Calculated properties

1. monoclinic VPt$_{2}$Ni$_{2}$ (C2/m): PBEsol density of states within about 0.2 eV of the Fermi level 1.336 states/eV per atom
2. trigonal InGa$_{5}$Bi$_{6}$ (P3m1): PBEsol lowest optical phonon at the zone centre (negative if imaginary) 17.68 cm⁻¹
3. orthorhombic Rb$_{2}$AsH (Cmcm): r²SCAN+rVV10 electron mass (along c) 0.26 m_e, electron mass (along a) 0.26 m_e, electron mass (along b) 0.45 m_e
4. monoclinic MnSb$_{2}$S$_{4}$ (C2/m): r²SCAN + spin-orbit coupling magnetic anisotropy constant 0.15 MJ/m³, magnetic anisotropy energy 0.16 meV per magnetic atom
5. ZnSiAsP (Cc), Si vacancy: r²SCAN with HSE06 band edges (remark: further charges may be stable) unpaired electrons (charge +2) 0.00, unpaired electrons (charge +1) 1, unpaired electrons (charge 0) 0.00, unpaired electrons (charge -3) 1, unpaired electrons (charge -4) 0.00
6. TiCuSn2 (P4/nmm): r2SCAN energy of formation -0.1 eV per atom
7. Ba4TiN4 (P-1), S on N's site, site 2i at 0.08 0.64 0.14: r²SCAN with HSE06 band edges (remark: further charges may be stable) zero phonon line (hole capture at charge 0) 1.28 eV, relaxation energy (hole capture at charge 0) 0.38 eV, mean phonon energy (hole capture at charge 0) 33 meV, emission peak if radiative (hole capture at charge 0) 0.90 eV
8. Mg2Rh5B2As (P4/mbm): r2SCAN mean interband ε2 from 800 to 2500 nm 31
9. B-Al-Ca-Na-O glass (cation ratio B:Al:Ca:Na = 37:29:23:11): r2SCAN (remark: a learned potential made the glass) static dielectric constant 7.167
10. orthorhombic Cu$_{4}$ZnFeGe$_{2}$S$_{8}$ (Amm2), at 300 K: r2SCAN frequency below which heat is carried (50%) 41 cm-1, frequency below which heat is carried (90%) 72 cm-1
11. Mg2CoRh5B2 (P4/mbm): r2SCAN states at the Fermi level 0.43 per eV per atom
12. MgAl$_{2}$O$_{4}$ spinel, -1.6% biaxial strain in the (111) plane: PBEsol energy relative to the unstrained cell 7.055 meV/atom, mean in-plane stress, positive in tension -7.256 GPa
13. monoclinic Nb$_{4}$Ir$_{3}$Pt (P2/m): r2SCAN bulk modulus 266 GPa
14. orthorhombic Ga$_{5}$P$_{3}$Te$_{2}$S (Pmm2): r2SCAN electrons per atom (filled shells, Ga 4s) 1.1, band centre from the valence band top (filled shells, Ga 4s) -7.40 eV, electrons per atom (filled shells, Ga 4p) 1.8, electrons per atom (filled shells, P 3p) 3.7, band centre from the valence band top (filled shells, P 3p) -3.50 eV, electrons per atom (filled shells, Te 5s) 1.7
15. titanium hydride (101) grown on beryllium sulfide (110): r²SCAN+rVV10 shortest distance across 1.52 Å, interface dipole -0.220 eV
16. Cu3TeS3F (R3m): r2SCAN energy above hull 91 meV/atom, cohesive energy 3.44 eV/atom, density 4.87 g/cm³, formation energy with spin-orbit coupling -0.473 eV/atom
17. orthorhombic HfPd$_{8}$Al$_{2}$ (Immm), (001)-oriented surface, 6.1 Å film: HSE06 (remark: doubtful) work function 4.7 eV
18. trigonal ZnS (P3m1), S self-interstitial ($\mathrm{S_{i}}$), in the growth that favours it most: r²SCAN with HSE06 band edges formation energy with Fermi level at valence band top (charge +2) 1.38 eV, formation energy with Fermi level at valence band top (charge +1) 1.56 eV, formation energy with Fermi level at valence band top (charge 0) 2.25 eV, formation energy with Fermi level at valence band top (charge -1) 5.77 eV, formation energy with Fermi level at valence band top (charge -2) 8.38 eV
19. orthorhombic CsYZnTe$_{3}$ (Cmcm): r²SCAN+rVV10 band centre from the valence band top (filled shells, Te 5s) -10.60 eV, electrons per atom (filled shells, Te 5p) 4.9, band centre from the valence band top (filled shells, Te 5p) -1.91 eV
20. cubic Ti$_{3}$PtN (Pm$\bar{3}$m): r2SCAN energy of formation -1.3 eV per atom
21. IrZn8Ga2 (C2/m): r2SCAN permittivity at 633 nm (ε1) 0.06, permittivity at 633 nm (ε2) 29
22. monoclinic AuO (C2/c): r2SCAN density of states within about 0.4 eV of the Fermi level 0.200 states/eV per atom
23. monoclinic Ti$_{6}$CN$_{3}$ (P2$_{1}$/m): r2SCAN absorption of a small sphere in water (400 to 700 nm) 15 μm²/μm³, absorption of a small sphere in water (700 to 1350 nm) 5.0 μm²/μm³
24. ScTa2Ru (Immm): r2SCAN interband ε2 (3 eV) 22, interband ε2 (5 eV) 13